DFT results

## ordered Mg₀.₇₅Zn₀.₂₅O [C2/m], ε_biax = +0.8% in the (010) plane
HSE06+BSE results
refractive index at 589 nm with excitons: 1.916

## HfO2 [P42/nmc]
HSE06+BSE results
refractive index at 589 nm with excitons: 2.251
experiment: HfO2 (phase not stated): refractive index 1.95 (infrared)

## Na2PtS2 [Cmc21]
G0W0+BSE results
refractive index at 589 nm with excitons: 2.582

## SZO [Cmcm], at a pressure of 2.5 GPa
HSE06+BSE results
refractive index at 589 nm with excitons: 2.166

## PbSrH₂O₂ClBr [P3m1]
HSE06+BSE results
refractive index at 589 nm with excitons: 2.129

## γ-yttrium pyrosilicate
HSE06+BSE results
refractive index at 589 nm with excitons: 1.828
experiment: Y2Si2O7 (phase not stated): refractive index 1.731 (at 589 nm, least principal value)

## CdSiN₂ [I4̄2d], at a pressure of 15 GPa
HSE06+BSE results
refractive index at 589 nm with excitons: 2.318